1. Sr2BiSbO6 [P21/c]: a calculation of effective masses (r2SCAN on HSE06's structure, without spin-orbit coupling) r²SCAN mean hole effective mass m$_{h}$* 1.19 m_e, electron effective mass for density of states calculations 0.48 m_e, minimum directional electron effective mass 0.40 m_e, m*$_{e}$ along the heaviest axis 0.57 m_e, energy of the next band above the CBM at the same k-point, relative to the CBM 0.10 eV, DOS effective mass m$_{d}$* for holes 2.51 m_e